Calculated properties

| compound | space group | theory | remark | result | observed |
|---|---|---|---|---|---|
| NaBaAu₄ | P6/mmm, no. 191 | PBEsol with the coupling to phonons | - | Sommerfeld coefficient 4.64 mJ/(mol K²) | - |
| LiHgB₃O₆ | P-1, no. 2 | HSE06 | - | calculated bandgap energy 4.62 eV | - |
| ferric vanadate | Cc, no. 9 | a study of an altermagnet's splitting in HSE06 (with r²SCAN+U's k-mesh correction) | from a coarse k-mesh | average altermagnetic spin splitting (HSE06) 0.104 eV | - |
| GaAlO₃ | R3m, no. 160 | PBE+D3(BJ) | - | directional harmonic mean hole mass ⟨1/mh*⟩⁻¹ 1.174 m_0; G_VRH 46.54 GPa; Young's modulus (Voigt–Reuss–Hill average) 121.8 GPa; elastic constant C11 285.6 GPa; elastic constant C12 158.9 GPa | - |
| CsSnAs | P6₃mc, no. 186 | LDA | - | electron effective mass m* 0.42 m_0 | - |
| ScMg₂Ni₇B₂ | R-3m, no. 166 | r2SCAN | - | atomic volume 11.7 Å^3/atom | - |
| wurtzite indium arsenide | - | PET-OMAD-S (machine-learned potential) | - | lowest ω_opt(Γ) (< 0 if imaginary) 40.25 1/cm | - |
| rock-salt GaN | Fm-3m | PBEsol | doubtful | low-frequency dielectric constant 53.3 | GaN (wurtzite, P63mc): static permittivity 9 |